First-principles data

Formula; Space group; Method; Calculated difference between the minimum direct gap and the fundamental gap with the optimally tuned hybrid functional [eV]
Zn3BeAl8O16; P63mc; an optimally tuned hybrid (PBE-based, with a spin-orbit correction); 0.00
LiLuScTaO6; #6; an optimally tuned hybrid (PBE-based, with a spin-orbit correction); 0.00